Formula; Symmetry; Theory; Result
Be2 F8 In1 Rb1; C2/m; HSE06; "calculated direct gap E_g^dir 7.52 eV; calculated E_g^SOC 7.45 eV"
As1 In2 Li1 Se2; I-4m2; HSE06; "calculated direct gap E_g^dir 1.46 eV; calculated E_g^SOC 1.34 eV; calculated lowest direct bandgap including spin-orbit interaction 1.34 eV"
RbTl5Br6; C2/m; r2SCAN+rVV10; "calculated direct gap E_g^dir 2.80 eV; calculated E_g^SOC 2.54 eV"
F6 Li1 P1; R-3; HSE06; "calculated direct gap E_g^dir 10.79 eV; calculated E_g^SOC 10.78 eV"
Rb1 Sb1 Sr1; Pnma; HSE06; "calculated direct gap E_g^dir 2.01 eV; calculated E_g^SOC 1.92 eV; calculated lowest direct bandgap including spin-orbit interaction 1.92 eV"
Al1 K1 Li4 O4; P21/c; r2SCAN; calculated direct gap E_g^dir 4.92 eV
Al1 Se3 Y1; Cm; HSE06; "calculated direct gap E_g^dir 2.23 eV; calculated E_g^SOC 2.12 eV"
Ba2 Mn1 S5 Sc1; Cmc21; HSE06; calculated direct gap E_g^dir 1.07 eV